r2SCAN meta-GGA gives the 193Ir Mössbauer spectrum of Ca2Rh3IrGe4 (space group P-4m2) an Ir isomer shift δ (vs. Ir metal) of -0.53 mm/s.